First-principles data

We ran r2SCAN on orthorhombic ordered ScAgAl0.25Ga0.75 [Imm2, #44] and found that its mean bond length at the Al site for 3-fold coordination is 2.576 angstrom.